r2SCAN+rVV10 gives Sb₂AsTe (space group R-3m) an interband contribution to ε_2 at 0.5 eV of 103, an interband contribution to ε_2 at 0.75 eV of 85, an interband contribution to ε_2 at 1 eV of 59, an interband contribution to ε_2 at 1.25 eV of 33, an interband contribution to ε_2 at 1.5 eV of 20 and an interband contribution to ε_2 at 2 eV of 11.

r2SCAN meta-GGA predicts that Cu₅Zn (space group Cmmm) has an interband contribution to ε_2 at 3 eV of 6.0 and an interband contribution to ε_2 at 5 eV of 7.0.

r2SCAN meta-GGA gives Sr₂Rh₆P₅ (space group I4/mmm) an interband contribution to ε_2 at 3 eV of 9.7 and an interband contribution to ε_2 at 5 eV of 7.8.

r2SCAN meta-GGA gives Hf₄NiAuP₂ (space group Pm) an interband contribution to ε_2 at 3 eV of 14 and an interband contribution to ε_2 at 5 eV of 11.

r2SCAN meta-GGA gives SrCuP₂ (space group Fmm2) an interband contribution to ε_2 at 0.5 eV of 19, an interband contribution to ε_2 at 0.75 eV of 15, an interband contribution to ε_2 at 1 eV of 12, an interband contribution to ε_2 at 1.25 eV of 9.7, an interband contribution to ε_2 at 1.5 eV of 8.7 and an interband contribution to ε_2 at 2 eV of 6.9.

r2SCAN meta-GGA predicts that PrZnSn (space group P63/mmc) has an interband contribution to ε_2 at 0.5 eV of 2.4, an interband contribution to ε_2 at 0.75 eV of 10, an interband contribution to ε_2 at 1 eV of 28, an interband contribution to ε_2 at 1.25 eV of 32, an interband contribution to ε_2 at 1.5 eV of 30 and an interband contribution to ε_2 at 2 eV of 18.

r2SCAN meta-GGA predicts that Cu₆As (space group R-3m) has an interband contribution to ε_2 at 0.5 eV of 23, an interband contribution to ε_2 at 0.75 eV of 40, an interband contribution to ε_2 at 1 eV of 31, an interband contribution to ε_2 at 1.25 eV of 20, an interband contribution to ε_2 at 1.5 eV of 20 and an interband contribution to ε_2 at 2 eV of 20.

r2SCAN meta-GGA predicts that Ca₃Rh₂Zn₄ (space group C2/m) has an interband contribution to ε_2 at 3 eV of 7.9 and an interband contribution to ε_2 at 5 eV of 3.5.